DFT results

K2ScTlI6 (R3); DFT (LDA); cell volume (hexagonal axes, Z = 3) 1205 Å³; volume per atom 40.16 Å³
ReSTe (F-43m); PET-OMAD-S (machine-learned potential); cell volume (Z = 16) 1013 Å³; volume per atom 21.10 Å³